{"formula": "LaSnOS2", "sg": "P4/nmm", "xc": "r2SCAN", "bare Drude plasma energy [eV]": 3.28, "unscreened plasma energy (minimum over polarisation directions) [eV]": 0.21, "lowest plasmon energy [eV]": 1.27, "interband absorption onset energy [eV]": 1.19, "width of the transparency window above the plasmon [eV]": 0.00, "opaque-surface solar absorptance α_sol [%]": 67}
{"formula": "Pd4Pt2Au3", "sg": "C2/m", "xc": "r2SCAN", "bare Drude plasma energy [eV]": 4.78, "unscreened plasma energy (minimum over polarisation directions) [eV]": 4.04, "localized surface plasmon resonance quality factor −ε_1/ε_2 at 633 nm": 0.72, "opaque-surface solar absorptance α_sol [%]": 28, "luminous transmittance T_lum for a 10 nm thin film [%]": 24, "width of the hyperbolic region [eV]": 0.00}
{"formula": "La2Y3Ru2", "sg": "C2/m", "xc": "r2SCAN", "bare Drude plasma energy [eV]": 2.36, "unscreened plasma energy (minimum over polarisation directions) [eV]": 1.84, "lowest plasmon energy [eV]": 11.29, "opaque-surface solar absorptance α_sol [%]": 42, "luminous transmittance T_lum for a 10 nm thin film [%]": 22, "width of the hyperbolic region [eV]": 0.00}
{"formula": "Ti3CoNi2", "sg": "P4/mmm", "xc": "r2SCAN", "bare Drude plasma energy [eV]": 4.55, "unscreened plasma energy (minimum over polarisation directions) [eV]": 3.63, "lowest plasmon energy [eV]": 15.60, "opaque-surface solar absorptance α_sol [%]": 45, "luminous transmittance T_lum for a 10 nm thin film [%]": 29, "width of the hyperbolic region [eV]": 0.00}
{"formula": "Ti3NbGa2C2", "sg": "P3m1", "xc": "r2SCAN", "bare Drude plasma energy [eV]": 3.05, "unscreened plasma energy (minimum over polarisation directions) [eV]": 2.29, "lowest plasmon energy [eV]": 17.00, "opaque-surface solar absorptance α_sol [%]": 48, "luminous transmittance T_lum for a 10 nm thin film [%]": 23, "width of the hyperbolic region [eV]": 0.00}
{"formula": "SrCa2Zn4", "sg": "Immm", "xc": "r2SCAN", "bare Drude plasma energy [eV]": 4.71, "unscreened plasma energy (minimum over polarisation directions) [eV]": 4.21, "lowest plasmon energy [eV]": 10.37, "localized surface plasmon resonance quality factor −ε_1/ε_2 at 633 nm": 1.6, "opaque-surface solar absorptance α_sol [%]": 27, "luminous transmittance T_lum for a 10 nm thin film [%]": 45}
{"formula": "Pd2Tl", "sg": "Pnma", "xc": "r2SCAN", "bare Drude plasma energy [eV]": 4.78, "unscreened plasma energy (minimum over polarisation directions) [eV]": 2.95, "localized surface plasmon resonance quality factor −ε_1/ε_2 at 633 nm": 0.48, "opaque-surface solar absorptance α_sol [%]": 36, "luminous transmittance T_lum for a 10 nm thin film [%]": 28, "width of the hyperbolic region [eV]": 0.00}
{"formula": "Pd3Zn4", "sg": "R-3m", "xc": "r2SCAN", "bare Drude plasma energy [eV]": 6.77, "unscreened plasma energy (minimum over polarisation directions) [eV]": 6.59, "lowest plasmon energy [eV]": 11.55, "localized surface plasmon resonance quality factor −ε_1/ε_2 at 633 nm": 1.1, "opaque-surface solar absorptance α_sol [%]": 25, "luminous transmittance T_lum for a 10 nm thin film [%]": 39}
{"formula": "Sr2PdSb3", "sg": "Pmm2", "xc": "r2SCAN+rVV10", "bare Drude plasma energy [eV]": 2.94, "unscreened plasma energy (minimum over polarisation directions) [eV]": 2.81, "lowest plasmon energy [eV]": 12.42, "localized surface plasmon resonance quality factor −ε_1/ε_2 at 633 nm": 0.04, "opaque-surface solar absorptance α_sol [%]": 51, "luminous transmittance T_lum for a 10 nm thin film [%]": 33}
{"formula": "Pd5AlP", "sg": "P4/mmm", "xc": "r2SCAN", "bare Drude plasma energy [eV]": 3.32, "unscreened plasma energy (minimum over polarisation directions) [eV]": 3.10, "lowest plasmon energy [eV]": 17.39, "localized surface plasmon resonance quality factor −ε_1/ε_2 at 633 nm": 0.11, "opaque-surface solar absorptance α_sol [%]": 38, "luminous transmittance T_lum for a 10 nm thin film [%]": 16}
{"formula": "Cs3Ag2BaBr9", "sg": "P-3m1", "xc": "r2SCAN+rVV10", "bare Drude plasma energy [eV]": 1.02, "unscreened plasma energy (minimum over polarisation directions) [eV]": 0.85, "lowest plasmon energy [eV]": 1.40, "width of the transparency window above the plasmon [eV]": 0.00, "opaque-surface solar absorptance α_sol [%]": 79, "luminous transmittance T_lum for a 10 nm thin film [%]": 93}
{"formula": "MgZr2Nb", "sg": "C2/m", "xc": "r2SCAN", "bare Drude plasma energy [eV]": 4.33, "unscreened plasma energy (minimum over polarisation directions) [eV]": 3.69, "lowest plasmon energy [eV]": 16.76, "localized surface plasmon resonance quality factor −ε_1/ε_2 at 633 nm": 0.28, "opaque-surface solar absorptance α_sol [%]": 35, "luminous transmittance T_lum for a 10 nm thin film [%]": 20}
{"formula": "Y3Ni2Zn4", "sg": "C2/m", "xc": "r2SCAN", "bare Drude plasma energy [eV]": 4.47, "unscreened plasma energy (minimum over polarisation directions) [eV]": 3.91, "lowest plasmon energy [eV]": 13.08, "localized surface plasmon resonance quality factor −ε_1/ε_2 at 633 nm": 0.65, "opaque-surface solar absorptance α_sol [%]": 32, "luminous transmittance T_lum for a 10 nm thin film [%]": 32}
{"formula": "Na2ZrOsO6", "sg": "Fm-3m", "xc": "r2SCAN", "bare Drude plasma energy [eV]": 2.21, "lowest plasmon energy [eV]": 0.79, "width of the transparency window above the plasmon [eV]": 0.00, "opaque-surface solar absorptance α_sol [%]": 64, "luminous transmittance T_lum for a 10 nm thin film [%]": 86, "mean imaginary part of the interband dielectric function from 800 to 2500 nm": 8.2}
{"formula": "Ti2Fe3", "sg": "I4/mmm", "xc": "r2SCAN", "bare Drude plasma energy [eV]": 4.07, "unscreened plasma energy (minimum over polarisation directions) [eV]": 3.96, "lowest plasmon energy [eV]": 9.67, "opaque-surface solar absorptance α_sol [%]": 43, "luminous transmittance T_lum for a 10 nm thin film [%]": 22, "width of the hyperbolic region [eV]": 0.00}
{"formula": "LiCaPt2Si2", "sg": "P-3m1", "xc": "r2SCAN", "bare Drude plasma energy [eV]": 6.36, "unscreened plasma energy (minimum over polarisation directions) [eV]": 3.21, "lowest plasmon energy [eV]": 14.21, "localized surface plasmon resonance quality factor −ε_1/ε_2 at 633 nm": 0.88, "opaque-surface solar absorptance α_sol [%]": 34}
{"formula": "Sc6BiAs3P2", "sg": "C2/m", "xc": "r2SCAN", "bare Drude plasma energy [eV]": 2.48, "unscreened plasma energy (minimum over polarisation directions) [eV]": 2.39, "lowest plasmon energy [eV]": 16.97, "opaque-surface solar absorptance α_sol [%]": 58, "luminous transmittance T_lum for a 10 nm thin film [%]": 31, "width of the hyperbolic region [eV]": 0.00}
{"formula": "CuZnTe2", "sg": "I-42d", "xc": "r2SCAN+rVV10", "bare Drude plasma energy [eV]": 3.99, "unscreened plasma energy (minimum over polarisation directions) [eV]": 3.87, "lowest plasmon energy [eV]": 1.88, "width of the transparency window above the plasmon [eV]": 1.07, "opaque-surface solar absorptance α_sol [%]": 54, "luminous transmittance T_lum for a 10 nm thin film [%]": 89}
{"formula": "Ca3PdAg2", "sg": "P4/mmm", "xc": "r2SCAN", "bare Drude plasma energy [eV]": 5.59, "unscreened plasma energy (minimum over polarisation directions) [eV]": 5.37, "lowest plasmon energy [eV]": 10.34, "localized surface plasmon resonance quality factor −ε_1/ε_2 at 633 nm": 1.4, "opaque-surface solar absorptance α_sol [%]": 28, "luminous transmittance T_lum for a 10 nm thin film [%]": 51}
{"formula": "V3Cr2Fe", "sg": "P4/mmm", "xc": "r2SCAN", "bare Drude plasma energy [eV]": 4.63, "unscreened plasma energy (minimum over polarisation directions) [eV]": 4.40, "lowest plasmon energy [eV]": 10.48, "opaque-surface solar absorptance α_sol [%]": 42, "luminous transmittance T_lum for a 10 nm thin film [%]": 16, "width of the hyperbolic region [eV]": 0.00}
{"formula": "RhCuAl2", "sg": "P4/mmm", "xc": "r2SCAN", "bare Drude plasma energy [eV]": 6.54, "unscreened plasma energy (minimum over polarisation directions) [eV]": 5.37, "lowest plasmon energy [eV]": 19.08, "localized surface plasmon resonance quality factor −ε_1/ε_2 at 633 nm": 1.4, "opaque-surface solar absorptance α_sol [%]": 35, "luminous transmittance T_lum for a 10 nm thin film [%]": 58}
{"formula": "SrPd5P2", "sg": "Immm", "xc": "r2SCAN", "bare Drude plasma energy [eV]": 3.47, "unscreened plasma energy (minimum over polarisation directions) [eV]": 2.88, "opaque-surface solar absorptance α_sol [%]": 46, "luminous transmittance T_lum for a 10 nm thin film [%]": 34, "mean imaginary part of the interband dielectric function from 800 to 2500 nm": 27}
{"formula": "Pd3CrS4", "sg": "P-43m", "xc": "r2SCAN", "bare Drude plasma energy [eV]": 2.97, "lowest plasmon energy [eV]": 0.79, "width of the transparency window above the plasmon [eV]": 0.00, "opaque-surface solar absorptance α_sol [%]": 61, "luminous transmittance T_lum for a 10 nm thin film [%]": 42, "mean imaginary part of the interband dielectric function from 800 to 2500 nm": 7.0}
{"formula": "Mg3Pd4Pt3P2", "sg": "Cmmm", "xc": "r2SCAN", "bare Drude plasma energy [eV]": 4.25, "unscreened plasma energy (minimum over polarisation directions) [eV]": 3.89, "lowest plasmon energy [eV]": 14.43, "localized surface plasmon resonance quality factor −ε_1/ε_2 at 633 nm": 0.36, "opaque-surface solar absorptance α_sol [%]": 38, "luminous transmittance T_lum for a 10 nm thin film [%]": 24}
{"formula": "SrCaZnAl", "sg": "F-43m", "xc": "r2SCAN", "bare Drude plasma energy [eV]": 4.94, "lowest plasmon energy [eV]": 11.13, "localized surface plasmon resonance quality factor −ε_1/ε_2 at 633 nm": 0.09, "opaque-surface solar absorptance α_sol [%]": 36, "luminous transmittance T_lum for a 10 nm thin film [%]": 27, "mean imaginary part of the interband dielectric function from 800 to 2500 nm": 17}
{"formula": "Zn3In5", "sg": "Cmmm", "xc": "r2SCAN", "bare Drude plasma energy [eV]": 9.71, "unscreened plasma energy (minimum over polarisation directions) [eV]": 9.38, "lowest plasmon energy [eV]": 11.27, "localized surface plasmon resonance quality factor −ε_1/ε_2 at 633 nm": 2.7, "opaque-surface solar absorptance α_sol [%]": 9, "luminous transmittance T_lum for a 10 nm thin film [%]": 13}
{"formula": "Sc4MoAl3", "sg": "I4/mmm", "xc": "r2SCAN", "bare Drude plasma energy [eV]": 2.72, "lowest plasmon energy [eV]": 14.59, "opaque-surface solar absorptance α_sol [%]": 46, "luminous transmittance T_lum for a 10 nm thin film [%]": 20, "width of the hyperbolic region [eV]": 0.00, "mean imaginary part of the interband dielectric function from 800 to 2500 nm": 31}
{"formula": "La2MgAg", "sg": "P4/mmm", "xc": "r2SCAN", "bare Drude plasma energy [eV]": 3.67, "unscreened plasma energy (minimum over polarisation directions) [eV]": 3.56, "lowest plasmon energy [eV]": 10.44, "localized surface plasmon resonance quality factor −ε_1/ε_2 at 633 nm": 0.46, "opaque-surface solar absorptance α_sol [%]": 40, "luminous transmittance T_lum for a 10 nm thin film [%]": 32}
{"formula": "LaTi2Co2", "sg": "I4/mmm", "xc": "r2SCAN", "bare Drude plasma energy [eV]": 3.65, "unscreened plasma energy (minimum over polarisation directions) [eV]": 2.90, "lowest plasmon energy [eV]": 13.15, "opaque-surface solar absorptance α_sol [%]": 40, "luminous transmittance T_lum for a 10 nm thin film [%]": 16, "width of the hyperbolic region [eV]": 0.00}
{"formula": "Zr3Co2Ru", "sg": "P4/mmm", "xc": "r2SCAN", "bare Drude plasma energy [eV]": 4.22, "unscreened plasma energy (minimum over polarisation directions) [eV]": 3.76, "lowest plasmon energy [eV]": 13.88, "opaque-surface solar absorptance α_sol [%]": 47, "luminous transmittance T_lum for a 10 nm thin film [%]": 22, "width of the hyperbolic region [eV]": 0.00}
{"formula": "MnCuZnGa", "sg": "F-43m", "xc": "r2SCAN", "bare Drude plasma energy [eV]": 6.88, "lowest plasmon energy [eV]": 14.16, "opaque-surface solar absorptance α_sol [%]": 38, "luminous transmittance T_lum for a 10 nm thin film [%]": 29, "mean imaginary part of the interband dielectric function from 800 to 2500 nm": 14}
{"formula": "ErMoC2", "sg": "Pnma", "xc": "r2SCAN", "bare Drude plasma energy [eV]": 3.35, "unscreened plasma energy (minimum over polarisation directions) [eV]": 2.77, "lowest plasmon energy [eV]": 17.20, "opaque-surface solar absorptance α_sol [%]": 49, "luminous transmittance T_lum for a 10 nm thin film [%]": 25, "width of the hyperbolic region [eV]": 0.00}